Simulation summary

Q: What does r2SCAN+U give for LiBeCr(PO4)2 in P3?
A: The cell volume is 130.9 Å³ and the number of atoms in the cell is 13.

Task: estimate the DFT-PBEsol result for Sr4Pt intermetallic in No. 10.
Answer: cell volume (5 atoms) 218.4 Å³ and volume per atom 43.68 Å³